Computed values

r²SCAN run on tetragonal Cu2IrGa (space group P4/mmm) finished: states at the Fermi level = 0.25 per eV per atom
r²SCAN run on orthorhombic Ce2PaS6 (space group Immm) finished: states at the Fermi level = 0.65 per eV per atom